DFT results

compound, symmetry, experiment, theory, result
Ni12AlSi3, P4/mmm, -, DFT-r2SCAN, magnetisation 0.11 T; spin polarisation at Fermi level -73 %
Ag2TcF6, P42/mnm, -, DFT-r2SCAN, magnetisation 0.24 T
Co3Pt, Pmm2, Co3Pt (phase not stated): saturation magnetisation = 1.382 T (chemically ordered), DFT-r2SCAN, magnetisation 1.46 T; spin polarisation at Fermi level -60 %
Hf3TaMn3Fe5, P3m1, -, DFT-r2SCAN, magnetisation 0.97 T; spin polarisation at Fermi level 24 %
K2Sr2PuO6, C2/m, -, r2SCAN+U, magnetisation 0.11 T
PuOBr2, Immm, -, r2SCAN+rVV10, magnetisation 0.42 T
Ce4O3Cl4, Pmm2, -, r2SCAN+U, magnetisation 0.10 T
BaSr2RuO6, P21/c, -, DFT-r2SCAN, magnetisation 0.15 T; spin polarisation at Fermi level 100 %
LiAm2O3, Immm, -, DFT-r2SCAN, magnetisation 1.89 T; spin polarisation at Fermi level 100 %
La3Mg11, Immm, -, DFT-r2SCAN, magnetisation 0.048 T; spin polarisation at Fermi level 2 %
Cs2Pu2F7, Cmmm, -, DFT-r2SCAN, magnetisation 0.54 T; spin polarisation at Fermi level 98 %
Rb2K3PuO6, C2/m, -, DFT-r2SCAN, magnetisation 0.051 T